## WNiB (#62)
PBE results
volumetric mass density: 13.45 g/cc
signed distance to the hull of all other phases (positive above): 20 meV atom⁻¹
cohesive energy Ec: 6.83 eV per atom
Fermi-level density of states: 0.59 per eV per atom

## Lu2Ir2B8H (Pm), no spin
r2SCAN results
volumetric mass density: 11.17 g/cc
cohesive energy Ec: 6.23 eV per atom
Fermi-level density of states: 0.145 per eV per atom

## CrTiF6 (P-1)
r2SCAN+U results
volumetric mass density: 3.55 g/cc
signed distance to the hull of all other phases (positive above): -2 meV atom⁻¹

## Ca2Fe3O8 (#5)
r2SCAN+U results
volumetric mass density: 4.03 g/cc
signed distance to the hull of all other phases (positive above): 60 meV atom⁻¹

## Pd5In4 (P4/m)
r2SCAN results
volumetric mass density: 9.97 g/cc
cohesive energy Ec: 3.81 eV per atom
Fermi-level density of states: 0.367 per eV per atom

## TlI-type AgCl
r2SCAN results
volumetric mass density: 5.83 g/cc
signed distance to the hull of all other phases (positive above): 30 meV atom⁻¹
cohesive energy Ec: 2.70 eV per atom
experiment: AgCl (Fm-3m): cohesive energy = 127 kcal/mol, or 2.75 eV per atom; AgCl (chlorargyrite, Fm-3m): density = 5.552 g/cm³

## Ba3SrB8O16 (#30)
r2SCAN+rVV10 results
volumetric mass density: 3.73 g/cc
signed distance to the hull of all other phases (positive above): 24 meV atom⁻¹
cohesive energy Ec: 6.66 eV per atom

## Sr2ScRuO6 (I4/m)
r2SCAN results
volumetric mass density: 5.47 g/cc
signed distance to the hull of all other phases (positive above): -69 meV atom⁻¹
cohesive energy Ec: 5.87 eV per atom

## Eu2MgCl6 (#147)
r2SCAN results
volumetric mass density: 4.25 g/cc
signed distance to the hull of all other phases (positive above): 50 meV atom⁻¹
cohesive energy Ec: 4.05 eV per atom

## KNiAsO4 (R-3)
r2SCAN results
volumetric mass density: 3.84 g/cc
cohesive energy Ec: 4.41 eV per atom

## FeNi2Pt (#123)
r2SCAN+rVV10 results
volumetric mass density: 12.60 g/cc
signed distance to the hull of all other phases (positive above): 65 meV atom⁻¹
cohesive energy Ec: 5.39 eV per atom
Fermi-level density of states: 0.62 per eV per atom

## TlBa2BiS4 (Cm)
r2SCAN+rVV10 results
volumetric mass density: 5.59 g/cc
cohesive energy Ec: 4.18 eV per atom